r²SCAN predicts that V$_3$Ni$_{20}$B$_6$ (Fm-3m, #225) has a net magnetic moment of 1.32 μB per formula unit. GGA-PBEsol predicts that LaSm (R-3m) (remark: another spin order may be lower) has a net magnetic moment of 6.53 μB per formula unit. r²SCAN gives MgMn$_2$Au$_8$ (C2/m, #12) a net magnetic moment of 0.00 μB per formula unit. r²SCAN gives Mn2TiN3 (P-3m1) a net magnetic moment of 0.00 μB per formula unit. r²SCAN gives Ca2AlTaO6 (P21/c) a net magnetic moment of 0.00 μB per formula unit. vdW-DF3-opt2 predicts that BiMoO$_4$ (Pnna, #52) (remark: the magnetic order is undecided) has a net magnetic moment of 0.00 μB per formula unit. GGA-PBEsol predicts that Pr$_2$CdTiO$_6$ (Fm-3m, #225) (remark: doubtful; another spin order may be lower) has a net magnetic moment of 4.01 μB per formula unit. r²SCAN predicts that CsPbClF$_2$ (P4mm, #99) has a net magnetic moment of 0.00 μB per formula unit.